r²SCAN gives the scandium hafnium boride ScHfB<sub>4</sub> in P6/mmm an E above hull of 5 meV/atom, an energy of cohesion of 6.86 eV per atom, a DOS at the Fermi level of 0.21 per eV per atom, a γ<sub>bare</sub> of 3.00 mJ/(mol K²), a crystallographic density D<sub>x</sub> of 7.41 g/cm^3 and a ΔE<sub>f</sub> with SOC of -0.997 eV per atom.
r²SCAN predicts that the thorium nickel silicide ThNi<sub>2</sub>Si<sub>2</sub> in I4/mmm has an E above hull of 14 meV/atom, an energy of cohesion of 5.77 eV per atom, a DOS at the Fermi level of 0.50 per eV per atom, a γ<sub>bare</sub> of 5.90 mJ/(mol K²), a crystallographic density D<sub>x</sub> of 8.54 g/cm^3 and a ΔE<sub>f</sub> with SOC of -0.859 eV per atom. Experiment gives ThNi2Si2 (I4/mmm) a density of 8.49 g/cm³ (ThCr2Si2 type, X-ray density, X-ray diffraction).
r²SCAN predicts that the Ti-Co-Zn compound TiCo<sub>6</sub>Zn<sub>5</sub> in P2/m has an E above hull of 100 meV/atom, an energy of cohesion of 3.39 eV per atom, a DOS at the Fermi level of 0.44 per eV per atom, a γ<sub>bare</sub> of 12.5 mJ/(mol K²) and a crystallographic density D<sub>x</sub> of 8.29 g/cm^3.
r²SCAN predicts that the Y-Au-In compound Y<sub>3</sub>AuIn<sub>3</sub> in C2/m has an E above hull of 43 meV/atom, an energy of cohesion of 3.98 eV per atom, a DOS at the Fermi level of 0.48 per eV per atom, a γ<sub>bare</sub> of 7.91 mJ/(mol K²), a crystallographic density D<sub>x</sub> of 7.35 g/cm^3 and a ΔE<sub>f</sub> with SOC of -0.710 eV per atom.
r²SCAN gives CaMg5Zn2 in Immm an E above hull of 13 meV/atom, an energy of cohesion of 1.81 eV per atom, a DOS at the Fermi level of 0.38 per eV per atom, a γ<sub>bare</sub> of 7.20 mJ/(mol K²) and a crystallographic density D<sub>x</sub> of 2.72 g/cm^3.
r²SCAN gives Co8RuSe8 in Fm-3m an E above hull of 80 meV/atom, an energy of cohesion of 4.01 eV per atom, a DOS at the Fermi level of 0.40 per eV per atom, a γ<sub>bare</sub> of 16.0 mJ/(mol K²) and a crystallographic density D<sub>x</sub> of 7.04 g/cm^3.
r²SCAN gives Pd3CuAg2 in P-3m1 an E above hull of 21 meV/atom, an energy of cohesion of 3.73 eV per atom, a DOS at the Fermi level of 0.46 per eV per atom, a γ<sub>bare</sub> of 6.60 mJ/(mol K²) and a crystallographic density D<sub>x</sub> of 10.97 g/cm^3.
r²SCAN gives the Cu-Au-Al compound Cu<sub>4</sub>Au<sub>2</sub>Al in I4/mmm an E above hull of 65 meV/atom, an energy of cohesion of 3.81 eV per atom, a DOS at the Fermi level of 0.28 per eV per atom, a γ<sub>bare</sub> of 4.69 mJ/(mol K²), a crystallographic density D<sub>x</sub> of 10.89 g/cm^3 and a ΔE<sub>f</sub> with SOC of -0.107 eV per atom.
r²SCAN gives the tantalum gallium nitride Ta<sub>2</sub>GaN in P6<sub>3</sub>/mmc an E above hull of 132 meV/atom, an energy of cohesion of 6.60 eV per atom, a DOS at the Fermi level of 0.29 per eV per atom, a γ<sub>bare</sub> of 2.76 mJ/(mol K²), a crystallographic density D<sub>x</sub> of 13.59 g/cm^3 and a ΔE<sub>f</sub> with SOC of -0.709 eV per atom.
r²SCAN gives the palladium cadmium arsenide Pd<sub>5</sub>CdAs in P4/mmm an E above hull of 0.0 meV/atom, an energy of cohesion of 3.91 eV per atom, a DOS at the Fermi level of 0.29 per eV per atom, a γ<sub>bare</sub> of 4.83 mJ/(mol K²) and a crystallographic density D<sub>x</sub> of 10.57 g/cm^3.
r²SCAN predicts that the Sr-La-Zn compound Sr<sub>5</sub>LaZn<sub>6</sub> in Cmmm has an E above hull of 39 meV/atom, an energy of cohesion of 2.01 eV per atom, a DOS at the Fermi level of 0.64 per eV per atom, a γ<sub>bare</sub> of 18.0 mJ/(mol K²) and a crystallographic density D<sub>x</sub> of 4.67 g/cm^3.
r²SCAN gives the Sc-Ti-Fe compound ScTi<sub>2</sub>Fe<sub>3</sub> in P4/mmm an E above hull of 107 meV/atom, an energy of cohesion of 4.66 eV per atom, a DOS at the Fermi level of 1.00 per eV per atom, a γ<sub>bare</sub> of 14.16 mJ/(mol K²) and a crystallographic density D<sub>x</sub> of 5.80 g/cm^3.
r²SCAN gives DyCu3Ga2 in P6/mmm an E above hull of 68 meV/atom, a DOS at the Fermi level of 0.41 per eV per atom, a γ<sub>bare</sub> of 5.82 mJ/(mol K²) and a crystallographic density D<sub>x</sub> of 8.76 g/cm^3.
r²SCAN gives the strontium platinum phosphide Sr<sub>2</sub>PtP<sub>3</sub> in Fmmm an E above hull of 114 meV/atom, an energy of cohesion of 4.26 eV per atom, a DOS at the Fermi level of 0.33 per eV per atom, a γ<sub>bare</sub> of 4.74 mJ/(mol K²), a crystallographic density D<sub>x</sub> of 5.73 g/cm^3 and a ΔE<sub>f</sub> with SOC of -1.016 eV per atom.
r²SCAN predicts that the V-Cr-Mn compound V<sub>5</sub>CrMn<sub>4</sub> in P4/mmm has an E above hull of 4 meV/atom, an energy of cohesion of 4.16 eV per atom, a DOS at the Fermi level of 0.43 per eV per atom, a γ<sub>bare</sub> of 10.1 mJ/(mol K²) and a crystallographic density D<sub>x</sub> of 6.75 g/cm^3.
r²SCAN gives the Sr-Cu-In compound SrCu<sub>5</sub>In<sub>2</sub> in Immm an E above hull of 187 meV/atom, an energy of cohesion of 3.30 eV per atom, a DOS at the Fermi level of 0.34 per eV per atom, a γ<sub>bare</sub> of 6.48 mJ/(mol K²) and a crystallographic density D<sub>x</sub> of 7.16 g/cm^3.